With HSE06, we obtain for an Er-on-Ag substitution in Ag3AuSeS (space group #199) (on the 12b lattice site at 0.86, 0, 0.25) (remark: further charges may be stable; 4f levels left out) a (2+/+) charge transition level above the VBM of 0.98 eV, a (2+/+) charge transition level below the CBM of 0.03 eV, a (+/0) charge transition level above the VBM of 1.00 eV and a (+/0) charge transition level below the CBM of 0.00 eV. Calculations on Zr-ended SrZrO3(101) (orthorhombic perovskite structure) covered by Cr(110) with r2SCAN+rVV10 with HSE06 band edges yield a Schottky barrier to the conduction band of 1.58 eV. Calculations on Hf3V2C2 (space group #139) with PBEsol yield a magnetic moment per atom of 0.00 μB per atom. With r2SCAN+rVV10, we obtain for KTlIn2Te4 (space group #97) an energy above the convex hull of 0.0 meV/atom, a cohesive energy (E_coh) of 3.01 eV per atom, a theoretical density of 6.17 g/cm³ and an E_form (SOC) of -0.662 eV per atom. Calculations on AlTi2O5 (space group Cmc21) with r2SCAN+U yield a bulk modulus K of 194 GPa. Calculations on MnS2 (space group R-3m) (+1.2% biaxial strain in the (0001) plane) with rVV10 yield a lowest zone-centre optic mode frequency (negative when imaginary) of 241.3 cm⁻¹. Calculations on Y3AgSiS7 (space group #173) with r²SCAN yield a dE_g/dP of -29.3 meV/GPa, a theoretical bandgap volume deformation potential α_V of 2.13 eV, a theoretical volume deformation potential of the minimum direct band gap of 1.46 eV and an inverse volume compressibility of 72.5 GPa. Calculations on the (100) surface plane of MnGeO4 (space group #109) with r2SCAN+U yield a surface ionization potential (IP) of 7.48 eV. Calculations on BiTeF (space group #156) with vdW-DF-cx yield a theoretical electronic band gap of 1.00 eV. With r²SCAN, we obtain for ZrSnGe (space group #63) an average volume per atom of 20.6 Å3/atom. Calculations on Rb2Ba(SeO3)2 (space group #166) with r2SCAN+rVV10 yield a principal EFG component V_zz at the Rb site of 2.33 ×10²¹ V/m², an electric field gradient asymmetry η at the rubidium nucleus of 0.00, a magnitude of the Rb quadrupole coupling constant of 7.51 MHz, a position of the highest-frequency peak in the rubidium NQR spectrum of 3.75 MHz, a principal EFG component V_zz at the Ba site of 2.37 ×10²¹ V/m² and an electric field gradient asymmetry η at the barium nucleus of 0.00. Calculations on the (100) surface plane of YPt2Zn4 (space group #136) with r²SCAN yield a WF of 3.41 eV. Calculations on GaAl5As3Sb3 (space group Pmm2) with AK13 yield a theoretical width of the largest electronic gap close to E_F of 1.772 eV and a theoretical electronic gap between occupied and empty levels of 1.772 eV. Calculations on a P interstitial in Nb2Mo2AlC3 (space group #194) with r²SCAN (remark: for that concentration alone, with the framework broken) yield a binding energy for single-P insertion of 0.50 eV. With r2SCAN+rVV10, we obtain for TlCuThSe3 (space group #63) a hole effective mass along a of 1.0 m0, a b-axis hole effective mass of 1.3 m0 and a c-axis hole mass m_h,c of 3.7 m0. Calculations on Cu2CoSiS4 (space group #121) with GW (G₀W₀@r2SCAN) yield a Z_VBM of 0.69 and a spectral weight of the quasiparticle peak at the CBM of 0.63. Calculations on TiNiRhPt (space group Pmmm) with r²SCAN yield an optical reflectivity R at 450 nm of 69 %, an optical reflectivity R at 550 nm of 65 %, an optical reflectivity R at 633 nm of 65 % and an optical reflectivity R at 650 nm of 65 %. Calculations on the 1L MoSSe (Se side down)/V(100) interface with r2SCAN+rVV10 (remark: the sheet didn't stay whole) yield an energy per unit area to separate the interface into unrelaxed slabs of 3.41 J/m², an interlayer distance of 2.05 angstrom, a work function Φ of the contact of 3.79 eV and a vacuum level shift on adding the 2D layer of 1.64 eV. Calculations on n-type carriers in BaAu2GeSe2S2 (space group #5) with r2SCAN + spin-orbit coupling (remark: The undoped crystal's own electrons and holes change the coefficient by 10 μV/K or more up to 10¹⁸ per cm³ at 900 K, and the second set's often at heavier doping and lower temperature too. Those values hang on the gap, and on giving electrons and holes the same relaxation time. r2SCAN usually makes a gap too narrow. HSE06 gives these bands a gap of 1.38 eV) yield a peak thermoelectric power factor per relaxation time at 300 K of 5.3 ×10¹⁰ W/(m K² s), a peak thermoelectric power factor per relaxation time at 600 K of 14 ×10¹⁰ W/(m K² s) and a peak thermoelectric power factor per relaxation time at 900 K of 26 ×10¹⁰ W/(m K² s). With r²SCAN, we obtain for the (100) surface plane of PrCuSb2 (space group #129) (top layer PrCuSb2, then PrCuSb2) an outward relaxation of surface Pr atoms relative to the slab center of -0.21 angstrom and an outward relaxation of surface Cu atoms relative to the slab center of -0.52 angstrom. Calculations on the GaAs/GaP0.5625Sb0.4375 heterojunction, pseudomorphic on GaAs(110) with HSE06 + spin-orbit coupling yield a valence band offset (GaAs relative to GaP0.5625Sb0.4375) of -0.317 eV, a theoretical band gap of GaAs of 1.304 eV and a theoretical band gap of GaP0.5625Sb0.4375 of 1.209 eV. With r²SCAN, we obtain for ordered Sr0.5Ca0.5Al2O4 (space group #44) a mean atoms-in-molecules (AIM) charge on Sr of 1.68 e, a mean atoms-in-molecules (AIM) charge on Ca of 1.63 e, a mean atoms-in-molecules (AIM) charge on Al of 2.56 e and a mean atoms-in-molecules (AIM) charge on O of -1.69 e. Calculations on Mn2FeMoO6 (space group P1) with r2SCAN+U yield a bulk modulus K of 162 GPa. Calculations on Pu2BrF4 (space group R-3m) with r2SCAN+U yield a plasma energy ħω_p of 0.38 eV, a square root of the mean-square Fermi velocity of 0.32 ×10⁵ m/s, a ρ_0λ product of 128 ×10⁻¹⁶ Ω m², a smallest principal plasma frequency of 0.16 eV, a maximum plasma energy ħω_p of 0.61 eV and a ρ_0λ along the best axis of 52.8 ×10⁻¹⁶ Ω m². Calculations on CsCr2Cl6 (space group #162) with HSE06 yield a theoretical electronic band gap of 0.55 eV. Calculations on C2N2Te (space group #64) (pressurized to 3 GPa) with HSE06+BSE yield a binding energy of the first direct exciton of 1.030 eV and a n at 589 nm including e–h interaction of 2.147. With HSE06, we obtain for C13H10Br2N2O (space group #15) a theoretical electronic band gap of 4.31 eV. Calculations on the (11-20) surface plane of IrAg2CuAl4 (space group #156) (thickness t = 10.5 Å) with LDA (remark: doubtful: the cells may differ in a second way, such as a distortion that only some of them made, so their differences needn't come from the stated change) yield a WF of 4.79 eV. With r2SCAN+rVV10, we obtain for La4PNSe2 (space group #10) (remark: metallic, and in good metals electrons carry most of the heat) a Pugh ratio (K/G) of 1.84, a longitudinal elastic wave velocity (v_l) of 4.87 km s⁻¹, a transverse sound velocity of 2.73 km s⁻¹, a v_m of 3.04 km s⁻¹, a Debye temperature θ_D of 308 K and a minimum lattice thermal conductivity κ_min of 0.66 W/m·K. With r²SCAN, we obtain for the La–vacancy pair moving on the Al sublattice in wurtzite aluminium nitride (charge state -3) a migration barrier in the (0 0 1) plane of 3.27 eV and an upper bound on the 3D migration barrier of 3.57 eV. With HSE06 + spin-orbit coupling, we obtain for hole transport in BeAlB (space group #216) a Seebeck coefficient α for a doping density of 1e+18/cm³ at 900 K of 16 μV/K, a Seebeck coefficient α for a doping density of 1e+19/cm³ at 900 K of 68 μV/K, a Seebeck coefficient α for a doping density of 1e+20/cm³ at 900 K of 222 μV/K and a Seebeck coefficient α for a doping density of 1e+21/cm³ at 900 K of 92 μV/K. Calculations on Mg3GeSe4 (space group Cmmm) with r²SCAN yield a shear modulus of elasticity of 43 GPa and a Young's modulus of 105 GPa.